{"formula": "Ni₂PdSe₆", "sg": "#12", "xc": "r²SCAN+rVV10", "states at the Fermi level per eV per atom of its element (Ni 3d)": 0.54, "states at the Fermi level per eV per atom of its element (Pd 4d)": 0.24, "states at the Fermi level per eV per atom of its element (Se 4p)": 0.37}
{"formula": "Au₅Zn₅Ga₂", "sg": "#2", "xc": "r2SCAN", "states at the Fermi level per eV per atom of its element (Au 5d)": 0.070, "states at the Fermi level per eV per atom of its element (Zn 3d)": 0.006, "states at the Fermi level per eV per atom of its element (Ga 4s)": 0.094, "states at the Fermi level per eV per atom of its element (Ga 4p)": 0.44}
{"formula": "Sc₂W₃Ge₄", "sg": "#14", "xc": "r2SCAN", "states at the Fermi level per eV per atom of its element (Sc 3d)": 0.27, "states at the Fermi level per eV per atom of its element (W 5d)": 0.66, "states at the Fermi level per eV per atom of its element (Ge 4s)": 0.008, "states at the Fermi level per eV per atom of its element (Ge 4p)": 0.077}
{"formula": "LaCu₁₁Ga", "sg": "#12", "xc": "r2SCAN", "states at the Fermi level per eV per atom of its element (La 5d)": 0.80, "states at the Fermi level per eV per atom of its element (La 4f)": 0.062, "states at the Fermi level per eV per atom of its element (Cu 3d)": 0.093, "states at the Fermi level per eV per atom of its element (Ga 4s)": 0.076, "states at the Fermi level per eV per atom of its element (Ga 4p)": 0.46}
{"formula": "Ta₃VSe₈", "sg": "#166", "xc": "r²SCAN+rVV10", "states at the Fermi level per eV per atom of its element (Ta 5d)": 0.63, "states at the Fermi level per eV per atom of its element (V 3d)": 0.89, "states at the Fermi level per eV per atom of its element (Se 4p)": 0.15}
{"formula": "YW₄O₁₂", "sg": "#69", "xc": "r²SCAN+U", "states at the Fermi level per eV per atom of its element (Y 4d)": 0.004, "states at the Fermi level per eV per atom of its element (W 5d)": 0.38, "states at the Fermi level per eV per atom of its element (O 2p)": 0.024}
{"formula": "Sc₂Sb", "sg": "#129", "xc": "r2SCAN", "states at the Fermi level per eV per atom of its element (Sc 3d)": 0.83, "states at the Fermi level per eV per atom of its element (Sb 5s)": 0.004, "states at the Fermi level per eV per atom of its element (Sb 5p)": 0.059}
{"formula": "Tl₃InU₂Se₆", "sg": "#12", "xc": "r²SCAN+rVV10", "states at the Fermi level per eV per atom of its element (Se 4p)": 0.086}
{"formula": "Sr₃Zn₂Sn₄", "sg": "#12", "xc": "r2SCAN", "states at the Fermi level per eV per atom of its element (Sr 4d)": 0.35, "states at the Fermi level per eV per atom of its element (Zn 3d)": 0.004, "states at the Fermi level per eV per atom of its element (Sn 5s)": 0.027, "states at the Fermi level per eV per atom of its element (Sn 5p)": 0.15}
{"formula": "Pt₂ZnGa₄", "sg": "#166", "xc": "r2SCAN", "states at the Fermi level per eV per atom of its element (Pt 5d)": 0.24, "states at the Fermi level per eV per atom of its element (Zn 3d)": 0.010, "states at the Fermi level per eV per atom of its element (Ga 4s)": 0.071, "states at the Fermi level per eV per atom of its element (Ga 4p)": 0.48}
{"formula": "Ti6NSe2", "sg": "C2/m", "xc": "r2SCAN", "states at the Fermi level per eV per atom of its element (Ti 3d)": 0.73, "states at the Fermi level per eV per atom of its element (N 2p)": 0.026, "states at the Fermi level per eV per atom of its element (Se 4p)": 0.035}
{"formula": "SrMg₄Ga₄", "sg": "#137", "xc": "r2SCAN", "states at the Fermi level per eV per atom of its element (Sr 4d)": 0.44, "states at the Fermi level per eV per atom of its element (Ga 4s)": 0.066, "states at the Fermi level per eV per atom of its element (Ga 4p)": 0.45}
{"formula": "Y₄GeAs₂Se", "sg": "#10", "xc": "r2SCAN", "states at the Fermi level per eV per atom of its element (Y 4d)": 0.13, "states at the Fermi level per eV per atom of its element (Ge 4s)": 0.001, "states at the Fermi level per eV per atom of its element (Ge 4p)": 0.24, "states at the Fermi level per eV per atom of its element (As 4s)": 0.001, "states at the Fermi level per eV per atom of its element (As 4p)": 0.070, "states at the Fermi level per eV per atom of its element (Se 4p)": 0.020}
{"formula": "SrPd₃O₄", "sg": "#223", "xc": "r2SCAN", "states at the Fermi level per eV per atom of its element (Sr 4d)": 0.004, "states at the Fermi level per eV per atom of its element (Pd 4d)": 0.27, "states at the Fermi level per eV per atom of its element (O 2p)": 0.052}
{"formula": "BaRhPdIn₂", "sg": "#129", "xc": "r2SCAN", "states at the Fermi level per eV per atom of its element (Ba 5d)": 0.46, "states at the Fermi level per eV per atom of its element (Rh 4d)": 0.58, "states at the Fermi level per eV per atom of its element (Pd 4d)": 0.21, "states at the Fermi level per eV per atom of its element (In 5s)": 0.081, "states at the Fermi level per eV per atom of its element (In 5p)": 0.59}
{"formula": "Ca₂Zn₆Ge₃", "sg": "#189", "xc": "r2SCAN", "states at the Fermi level per eV per atom of its element (Ca 3d)": 0.31, "states at the Fermi level per eV per atom of its element (Zn 3d)": 0.006, "states at the Fermi level per eV per atom of its element (Ge 4s)": 0.007, "states at the Fermi level per eV per atom of its element (Ge 4p)": 0.17}
{"formula": "NaGdRhH₆", "sg": "#216", "xc": "r2SCAN", "states at the Fermi level per eV per atom of its element (Gd 5d)": 0.50, "states at the Fermi level per eV per atom of its element (Gd 4f)": 0.25, "states at the Fermi level per eV per atom of its element (Rh 4d)": 0.46, "states at the Fermi level per eV per atom of its element (H 1s)": 0.046}
{"formula": "La₃Ge₃Si₂", "sg": "#63", "xc": "r2SCAN", "states at the Fermi level per eV per atom of its element (La 5d)": 0.54, "states at the Fermi level per eV per atom of its element (La 4f)": 0.12, "states at the Fermi level per eV per atom of its element (Ge 4s)": 0.078, "states at the Fermi level per eV per atom of its element (Ge 4p)": 0.28, "states at the Fermi level per eV per atom of its element (Si 3p)": 0.21}
{"formula": "SrAuZn₂Sn", "sg": "#44", "xc": "r2SCAN", "states at the Fermi level per eV per atom of its element (Sr 4d)": 0.62, "states at the Fermi level per eV per atom of its element (Au 5d)": 0.077, "states at the Fermi level per eV per atom of its element (Zn 3d)": 0.009, "states at the Fermi level per eV per atom of its element (Sn 5s)": 0.041, "states at the Fermi level per eV per atom of its element (Sn 5p)": 0.53}
{"formula": "Y₁₀CoAl₃", "sg": "#194", "xc": "r2SCAN", "states at the Fermi level per eV per atom of its element (Y 4d)": 0.77, "states at the Fermi level per eV per atom of its element (Co 3d)": 0.33, "states at the Fermi level per eV per atom of its element (Al 3p)": 0.45}
{"formula": "LaIr₃P", "sg": "#107", "xc": "r2SCAN", "states at the Fermi level per eV per atom of its element (La 5d)": 0.17, "states at the Fermi level per eV per atom of its element (La 4f)": 0.059, "states at the Fermi level per eV per atom of its element (Ir 5d)": 0.58, "states at the Fermi level per eV per atom of its element (P 3p)": 0.16}
{"formula": "Au2Zn", "sg": "I4/mmm", "xc": "r2SCAN", "states at the Fermi level per eV per atom of its element (Au 5d)": 0.066, "states at the Fermi level per eV per atom of its element (Zn 3d)": 0.006}
{"formula": "Nb₆FePd", "sg": "#139", "xc": "r2SCAN", "states at the Fermi level per eV per atom of its element (Nb 4d)": 0.93, "states at the Fermi level per eV per atom of its element (Fe 3d)": 0.87, "states at the Fermi level per eV per atom of its element (Pd 4d)": 0.51}
{"formula": "Y₄SbAs₂", "sg": "#63", "xc": "r²SCAN+rVV10", "states at the Fermi level per eV per atom of its element (Y 4d)": 0.83, "states at the Fermi level per eV per atom of its element (Sb 5s)": 0.006, "states at the Fermi level per eV per atom of its element (Sb 5p)": 0.067, "states at the Fermi level per eV per atom of its element (As 4s)": 0.004, "states at the Fermi level per eV per atom of its element (As 4p)": 0.063}
{"formula": "LaCo₂SnN", "sg": "#63", "xc": "r2SCAN", "states at the Fermi level per eV per atom of its element (La 5d)": 0.26, "states at the Fermi level per eV per atom of its element (La 4f)": 0.081, "states at the Fermi level per eV per atom of its element (Co 3d)": 0.56, "states at the Fermi level per eV per atom of its element (Sn 5s)": 0.019, "states at the Fermi level per eV per atom of its element (Sn 5p)": 0.20, "states at the Fermi level per eV per atom of its element (N 2p)": 0.18}
{"formula": "LaRhS", "sg": "P-6m2", "xc": "r2SCAN", "states at the Fermi level per eV per atom of its element (La 5d)": 0.095, "states at the Fermi level per eV per atom of its element (La 4f)": 0.029, "states at the Fermi level per eV per atom of its element (Rh 4d)": 0.067, "states at the Fermi level per eV per atom of its element (S 3p)": 0.052}
{"formula": "La₂CdSi₂", "sg": "#127", "xc": "r2SCAN", "states at the Fermi level per eV per atom of its element (La 5d)": 0.69, "states at the Fermi level per eV per atom of its element (La 4f)": 0.049, "states at the Fermi level per eV per atom of its element (Cd 4d)": 0.013, "states at the Fermi level per eV per atom of its element (Si 3p)": 0.16}
{"formula": "ThOs₂Ge₂", "sg": "#139", "xc": "r2SCAN", "states at the Fermi level per eV per atom of its element (Th 6d)": 0.52, "states at the Fermi level per eV per atom of its element (Th 5f)": 0.28, "states at the Fermi level per eV per atom of its element (Os 5d)": 0.53, "states at the Fermi level per eV per atom of its element (Ge 4s)": 0.025, "states at the Fermi level per eV per atom of its element (Ge 4p)": 0.15}
{"formula": "BaSn2Bi2", "sg": "R-3m", "xc": "r²SCAN+rVV10", "states at the Fermi level per eV per atom of its element (Ba 5d)": 0.008, "states at the Fermi level per eV per atom of its element (Sn 5s)": 0.009, "states at the Fermi level per eV per atom of its element (Sn 5p)": 0.023, "states at the Fermi level per eV per atom of its element (Bi 6s)": 0.003, "states at the Fermi level per eV per atom of its element (Bi 6p)": 0.023}
{"formula": "In₂Ga₄Al", "sg": "#65", "xc": "r2SCAN", "states at the Fermi level per eV per atom of its element (In 5s)": 0.11, "states at the Fermi level per eV per atom of its element (In 5p)": 0.31, "states at the Fermi level per eV per atom of its element (Ga 4s)": 0.12, "states at the Fermi level per eV per atom of its element (Ga 4p)": 0.26, "states at the Fermi level per eV per atom of its element (Al 3p)": 0.23}
{"formula": "Ba₂Pd₄Sn₃Ge", "sg": "#115", "xc": "r2SCAN", "states at the Fermi level per eV per atom of its element (Ba 5d)": 0.53, "states at the Fermi level per eV per atom of its element (Pd 4d)": 0.27, "states at the Fermi level per eV per atom of its element (Sn 5s)": 0.052, "states at the Fermi level per eV per atom of its element (Sn 5p)": 0.70, "states at the Fermi level per eV per atom of its element (Ge 4s)": 0.053, "states at the Fermi level per eV per atom of its element (Ge 4p)": 0.55}
{"formula": "MnCo₂Ni₅", "sg": "#42", "xc": "r2SCAN", "states at the Fermi level per eV per atom of its element (Mn 3d)": 0.26, "states at the Fermi level per eV per atom of its element (Co 3d)": 0.92, "states at the Fermi level per eV per atom of its element (Ni 3d)": 0.61}